Calculated properties

La3IrPd (space group P-1, triclinic) by r²SCAN -> unit cell volume 293.5 Å³, number of formula units Z 2
CrZn12 (space group I4/mmm, tetragonal) by r²SCAN -> unit cell volume 377.8 Å³, number of atoms in the cell 26
Ag3CuAl2 (space group P3m1) by r²SCAN -> unit cell volume 95.31 Å³, number of formula units Z 1, volume per atom 15.88 Å³
AgGeAsSe (space group R3m, rhombohedral) by r²SCAN+rVV10 -> unit cell volume (hexagonal axes) 292.3 Å³, number of atoms in the cell 12
Au3Cu2 (space group P-3m1) by GGA-PBEsol -> unit cell volume 80.04 Å³, number of atoms in the cell 5, volume per atom 16.01 Å³
Hg3SnSeTe3 (space group P4/mmm) by PET-OMAD-S (machine-learned potential) -> unit cell volume 215.0 Å³, number of atoms in the cell 8
h-holmium manganite by r²SCANh -> unit cell volume (30 atoms) 363.9 Å³
AgZnInS3 (space group Cm) by GGA-PBEsol -> unit cell volume 266.3 Å³, number of formula units Z 2, volume per atom 22.20 Å³
In2TiAlSbAs3 (space group Cm) by GGA-PBEsol -> unit cell volume (16 atoms) 424.9 Å³
MgBe3O4 (space group P-43m) by r²SCAN -> unit cell volume 63.92 Å³, number of atoms in the cell 8
TaMo (space group C2/m, monoclinic) by MACE-MPA-0 (machine-learned potential) -> unit cell volume (12 atoms) 201.7 Å³
NaTl2NbSe4 (space group I-4, tetragonal) by r²SCAN+rVV10 -> unit cell volume 505.0 Å³, number of formula units Z 2